Calculated properties

low-temperature monoclinic barium bismuth oxide in #14, +3% biaxial strain parallel to (001), zero out-of-plane strain
functional: DFT (r2SCAN)
average nearest-neighbor distance ⟨d_NN⟩: 2.302 Å
shortest center-to-vertex distance in the Bi coordination polyhedron: 2.141 Å
longest Bi bond length in the first coordination shell: 2.378 Å

Al4PbO7 in #31
functional: DFT (r2SCAN)
D_calc: 4.37 g/cm^3
energy relative to competing phases: 56 meV per atom
atomisation energy per atom: 6.00 eV per atom

CdDy2Ge2 in #127
functional: r²SCAN + spin-orbit coupling
remark: The undoped crystal's own electrons and holes change the coefficient by 10 μV/K or more up to 10²¹ per cm³ at 300 K, up to 10²¹ at 600 K and up to 10²¹ at 900 K, and the second set's often at heavier doping and lower temperature too. Those values hang on the overlap, and on giving electrons and holes the same relaxation time. r2SCAN can close a real gap. In the DFT code and without spin-orbit coupling, HSE06 gives these bands no gap
undoped Seebeck coefficient at 300 K: 0 uV/K
undoped Seebeck coefficient at 600 K: 2 uV/K
undoped Seebeck coefficient at 900 K: 6 uV/K

NbCs2I2Br4 in #139
functional: r²SCAN+rVV10 shifted to the HSE06 gap
refractive index n (λ → ∞): 2.09
optical dielectric constant: 4.39
index of refraction n for 589 nm light: 2.01
long-wavelength Δn: 0.105
Δn at 589 nm: 0.015
direct absorption onset at α = 1 μm⁻¹: 1.55 eV